{"compound": "D022 VNi3", "space_group": "I4/mmm", "method": "MACE-MPA-0 (machine-learned potential)", "unit cell volume (8 atoms) [Å³]": 90.67}
{"compound": "YScS", "space_group": "P4/nmm", "method": "SG4", "unit cell volume (6 atoms) [Å³]": 115.5}
{"compound": "Y2TiPd9", "space_group": "P4/mmm", "method": "r²SCAN", "unit cell volume (Z = 1) [Å³]": 196.2}
{"compound": "HfWSe4", "space_group": "Pc", "method": "PET-MAD-S 1.6 (machine-learned potential)", "unit cell volume [Å³]": 264.7, "number of formula units Z": 2}
{"compound": "Au2Cu", "space_group": "P-3m1", "method": "AM05", "unit cell volume [Å³]": 45.93, "number of atoms in the cell": 3}
{"compound": "hexagonal GeSb2Te4", "space_group": "R-3m", "method": "r2SCAN+U+rVV10", "unit cell volume (hexagonal axes, 21 atoms) [Å³]": 650.2}
{"compound": "Rh8FeCo", "space_group": "Cmmm", "method": "MACE-MPA-0 (machine-learned potential)", "unit cell volume (Z = 2) [Å³]": 275.5, "volume per atom [Å³]": 13.78}
{"compound": "MgLa4P4O", "space_group": "P-43m", "method": "r2SCAN+rVV10", "unit cell volume (Z = 1) [Å³]": 244.8, "volume per atom [Å³]": 24.48}